Calculated properties

MnPtCl6 (space group R-3); r²SCAN; magnetic moment: 0.00 μB per formula unit
HfVS2Se2 (space group Cm); DFT-LDA (remark: another spin order may be lower); total spin moment: 1.04 μB per formula unit
Cs<sub>3</sub>Na<sub>2</sub>Mn<sub>2</sub>F<sub>9</sub> (space group #139); r²SCAN+U; net moment per formula unit: 0.00 μB
Sr2AgCd (space group Fm-3m); r²SCAN; magnetic moment: 0.00 μB/formula unit
La<sub>4</sub>Pd<sub>2</sub>I<sub>3</sub> (space group #164); r²SCAN+rVV10; net magnetic moment: 0.00 μB/formula unit
NaSi (space group C2/c); r²SCAN; net moment: 0.00 μB/formula unit
LiBiSe2 (space group I41/amd); r²SCAN+rVV10; total spin moment: 0.00 μB per formula unit
Ni23B6 (space group Fm-3m); GGA-PBEsol (remark: the magnetic order is undecided); net moment per formula unit: 1.60 μB
BaLaBi (space group I4/mmm); r²SCAN (remark: the magnetic order is undecided); net magnetic moment: 0.8 μB per formula unit
Fe<sub>5</sub>B<sub>12</sub>N<sub>12</sub>Se<sub>2</sub>S<sub>3</sub> (space group #1); r²SCAN; net magnetic moment per formula unit: 0.00 μB
Ta<sub>12</sub>O<sub>11</sub> (space group #123); r²SCAN; magnetic moment per formula unit: 0.00 μB
Co<sub>3</sub>Pt<sub>5</sub> (space group #25); MS0 (remark: another spin order may be lower); magnetic moment: 6.92 μB per formula unit
NiPd (space group R-3m); GGA-PBEsol; total spin moment per formula unit: 0.97 μB
LaFeO<sub>3</sub> (space group #160); vdW-DF-C09; magnetic moment: 0.00 μB per formula unit
CrFePt6 (space group P4/mmm); v2-sregTM (remark: other calculations of this phase find no net moment); total magnetic moment: 7.52 μB/formula unit
Hf<sub>3</sub>Ir (space group #121); r²SCAN (remark: the magnetic order is undecided); total spin moment: 0.22 μB/formula unit
Sc9Mo11Ge4Si12 (space group Pm); r²SCAN; total spin moment: 0.00 μB/formula unit
Fe7Al (space group Fm-3m); OFR2; magnetic moment per formula unit: 17.31 μB
MnFePd<sub>2</sub>PtNi<sub>3</sub> (space group #47); SOGGA11 (remark: another spin order may be lower); magnetic moment per formula unit: 9.22 μB
HfNb<sub>2</sub>C<sub>3</sub> (space group #194); r²SCAN; total magnetic moment per formula unit: 0.00 μB
Fe<sub>4</sub>Ni<sub>15</sub>Sn (space group #123); r²SCAN; total magnetic moment: 22.17 μB per formula unit
Cs<sub>2</sub>Ag<sub>2</sub>SnS<sub>4</sub> (space group #49); r²SCAN; total magnetic moment: 0.00 μB per formula unit
CuSn<sub>3</sub>O<sub>4</sub> (space group #99); PBE+D3(BJ) (remark: not the ground state); net moment: 0.81 μB/formula unit
FePt<sub>2</sub>Mn (space group #47); GGA-PBE (remark: not the ground state); total magnetic moment: 7.15 μB/formula unit